Calculated properties

When SnMnCaO$_4$ (space group Imma) is calculated with r2SCAN+U, the modulus of rigidity (G) is 35.1 GPa, the Young's modulus is 96.6 GPa, the negative ratio of transverse to axial strain is 0.38, the calculated density is 4.81 g cm⁻³, the B is 128 GPa and the Ranganathan–Ostoja-Starzewski anisotropy index is 2.7.